Simulation summary

Mg$_{4}$Al$_{5}$ in P6$_{3}$/mmc / r2SCAN / ρλ figure of merit along the worst transport axis 17.7 ×10⁻¹⁶ Ω m²
LaAgAl$_{3}$ in Cmcm / r2SCAN / ρλ figure of merit along the worst transport axis 21.0 ×10⁻¹⁶ Ω m²